| Compound | Method | Remark | Vibrational entropy at 300 K [k_B per atom] | ZPE [meV atom⁻¹] |
|---|---|---|---|---|
| amorphous C50Si30H14B6 at 2.181 g/cm³ | r2SCAN+rVV10 | a learned potential made the glass | 1.073 | 136 |